Computed values

* hexagonal lanthanum indium sulfide LaInS2 (space group P63/mmc): r²SCAN+rVV10 bulk modulus 44 GPa
* tetragonal barium strontium zirconium oxide Ba2SrZr2O7 (space group I4/mmm): r2SCAN elastic constant (C11) 268 GPa, elastic constant (C12) 66.4 GPa, elastic constant (C13) 71.1 GPa, elastic constant (C33) 227 GPa, elastic constant (C44) 53.4 GPa, elastic constant (C66) 70.7 GPa
* monoclinic hafnium sulfide HfS3 (space group P21/m), neutral V(S) center, site 2e at 0.03 0.25 0.83, S-rich: r²SCAN+rVV10 formation energy 0.50 eV
* orthorhombic TlBaO2Br (space group Cmcm): HSE06 calculated band gap 3.67 eV